Simulation summary

r²SCAN+rVV10 gives TiSiTe3 (R-3) a unit cell volume (hexagonal axes, Z = 6) of 858.9 Å³ and a volume per atom of 28.63 Å³. DFT-PBEsol gives VWC (Pmn21) a unit cell volume of 69.16 Å³ and a number of formula units Z of 2.